{"formula": "(101)-oriented NbBa2O4 surface", "sg": "#139", "case": "half a layer of O termination above Ba", "xc": "DFT-r2SCAN", "tensile surface stress τ averaged over in-plane directions [N/m]": 1.2}
{"formula": "PbMg(BO3)2", "sg": "R-3", "xc": "DFT-r2SCAN", "enthalpy of formation [eV atom⁻¹]": -2.25}
{"formula": "ZnMgP2Se6", "sg": "#4", "xc": "r2SCAN+rVV10", "volume [Å³ per atom]": 23.5}
{"formula": "Cd3SSeTe", "sg": "Imm2", "case": "on the lattice of Hg3SSeTe", "xc": "DFT-r2SCAN", "lowest optical-branch frequency at the BZ center (negative for an imaginary mode) [cm^-1]": 37.48}
{"formula": "Bi2Si3O9", "sg": "#176", "case": "Co_Bi defect, 1 out of 4", "xc": "DFT-HSE06", "remark": "doubtful: it includes the strain energy of another functional's geometry", "substitutional energy [eV]": 1.53}
{"formula": "IrNiKCl6", "sg": "#149", "xc": "r2SCAN+U+rVV10", "net magnetization [μB/atom]": 0.22}
{"formula": "InPbK2Br5", "sg": "#36", "xc": "r2SCAN+rVV10", "average Bader volume per K atom [Å3]": 22.0, "average Bader volume per Pb atom [Å3]": 25.4, "average Bader volume per In atom [Å3]": 35.1, "average Bader volume per Br atom [Å3]": 43.1}
{"formula": "Al2In3B3P8", "sg": "#16", "xc": "MS2", "volume [Å³ per atom]": 18.4}
{"formula": "hexagonal MgB2(10-11)/fcc Co(110)", "xc": "r2SCAN+rVV10", "work of separation [J m⁻²]": 3.32, "minimum distance across the interface d_min [angstrom]": 1.93, "CPD [eV]": -1.00}
{"formula": "BiGa3In4Ba2", "sg": "#115", "xc": "DFT-r2SCAN", "ρλ along the worst axis [×10⁻¹⁶ Ω m²]": 144}
{"formula": "orthorhombic GeS(001)/cubic Gd3Ga5O12(110)", "xc": "r2SCAN+rVV10", "work of separation [J m⁻²]": 1.48, "minimum distance across the interface d_min [angstrom]": 1.78, "dipole-induced potential shift at the interface [eV]": 1.79}
{"formula": "SrGe3S4", "sg": "#6", "xc": "DFT-r2SCAN", "constant-volume specific heat capacity at 298 K [J/(g K)]": 0.429}
{"formula": "(211)-oriented PdFe15 surface", "sg": "#221", "xc": "DFT-r2SCAN", "surface energy γ [J m⁻²]": 2.51}
{"formula": "IrZrBiO6", "sg": "#163", "xc": "DFT-r2SCAN", "local magnetic moment on Ir [Bohr magnetons]": 0.81, "local magnetic moment on O [Bohr magnetons]": 0.14}
{"formula": "(111)-oriented KBrO4 surface", "sg": "#62", "xc": "DFT-r2SCAN", "surface energy γ [J m⁻²]": 0.36}
{"formula": "amorphous Co0.72Hf0.15Al0.07Cr0.06", "xc": "DFT-r2SCAN", "remark": "a learned potential made the glass", "density ρ [g/cm^3]": 9.70}
{"formula": "IrNiBa2", "sg": "#160", "case": "193Ir Mössbauer spectrum", "xc": "r2SCAN+rVV10", "δ(Ir) relative to metallic Ir [mm/s]": 2.27}
{"formula": "GaCuRhTa", "sg": "#216", "case": "neutral V_Cu defect, 32-site supercell, all Δμ = 0 relative to the elemental phases", "xc": "DFT-PBEsol", "energy of formation [eV]": 0.11}
{"formula": "C8H8Ag2N6O11Zn", "sg": "#2", "xc": "r2SCAN+rVV10", "shortest O–H bond length [angstrom]": 0.98, "shortest C–O bond length [angstrom]": 1.23, "dNN(N–N) [angstrom]": 1.31, "shortest C–N bond length [angstrom]": 1.34, "shortest Zn–O bond length [angstrom]": 2.01, "shortest Ag–N bond length [angstrom]": 2.14}
{"formula": "(101)-oriented Ag2AuMg3 surface", "sg": "#123", "case": "9.3 Å thick", "xc": "LDA (VWN)", "calculated electronic band gap [eV]": 0.00}
{"formula": "Bi2OS2", "sg": "#36", "xc": "DFT-r2SCAN", "electron effective mass along [100] [m_0]": 0.26, "me*[010] [m_0]": 0.82, "electron mass parallel to the c-axis [m_0]": 1.2}
{"formula": "La8Ir3Te4Se", "sg": "R-3m", "xc": "r2SCAN+rVV10", "DOS at EF [per eV per atom]": 0.68}
{"formula": "wolframite-type MgWO4", "sg": "P2/c", "case": "Cl on O's site, site 4g at 0.28 0.39 0.06", "xc": "DFT-HSE06", "remark": "further charges may be stable", "(+/0) level relative to the valence band maximum [eV]": 4.00, "(+/0) level's depth below the conduction band minimum [eV]": 0.85}
{"formula": "AlGa4Sb5", "sg": "#44", "xc": "MACE-MPA-0 (machine-learned potential)", "lowest optical-branch frequency at the BZ center (negative for an imaginary mode) [cm^-1]": 46.09}
{"formula": "MgLuNO", "sg": "#123", "case": "+1% biaxial strain parallel to (110)", "xc": "DFT-PBEsol", "remark": "doubtful", "average high-frequency dielectric constant": 7.419, "static refractive index n(0) averaged over directions": 2.724}
{"formula": "hexagonal InFeO3", "xc": "r2SCAN+U", "band gap pressure coefficient [meV/GPa]": -4.2, "calculated slope of Eg versus the natural logarithm of volume [eV]": 0.79, "calculated dE_g^dir/d ln V [eV]": 0.72, "logarithmic volume derivative of the magnetic moment": 0.10, "bulk modulus B [GPa]": 187}
{"formula": "C16H20CuN4O6", "sg": "#2", "xc": "DFT-HSE06", "maximum absolute local magnetic moment on Cu (atomic-sphere integration) [Bohr magnetons]": 0.72}
{"formula": "ZnNi4Co2", "sg": "#12", "xc": "DFT-r2SCAN", "shear modulus [GPa]": 88.7, "Young's modulus (Y) [GPa]": 232, "ν": 0.31, "density ρ [g/cm^3]": 9.12, "bulk modulus B [GPa]": 201, "Ranganathan–Ostoja-Starzewski anisotropy index": 1.5}
{"formula": "ZnPbRb2F6", "sg": "#225", "xc": "r2SCAN+SOC", "spin splitting of the valence band [meV]": 0.00, "valence-band spin-splitting strength αv [eV Å]": 0.00, "magnitude of the conduction-band spin splitting [meV]": 0.00, "conduction band spin splitting parameter αc [eV Å]": 0.00}
{"formula": "PbCa3Se4", "sg": "#47", "xc": "r2SCAN+rVV10", "degree of elongation of the equilibrium particle shape": 1.01, "equilibrium morphology flatness": 1.03, "area fraction of the dominant facet family in the Wulff shape [%]": 60, "Wulff-shape surface energy Σγ_hkl A_hkl/ΣA_hkl [J m⁻²]": 0.51, "formation energy of a 5 nm nanoparticle [eV atom⁻¹]": -1.780, "sphericity (Wulff construction)": 0.82}
{"formula": "InLa5Te8", "sg": "#82", "xc": "r2SCAN+rVV10 and r2SCAN", "elastic tensor component C16 [GPa]": 4.0}
{"formula": "PdRh6Cr2", "sg": "#12", "xc": "DFT-r2SCAN", "DOS at EF [per eV per atom]": 0.92}